First-principles data

HfSi5C5Sn (P3m1) by PET-OMat-S (machine-learned potential) → volume of the unit cell 158.0 Å³, number of formula units Z 1
Mg2ZnSi2 (P2/c) by PBEsol → volume of the conventional unit cell (Z = 2) 186.9 Å³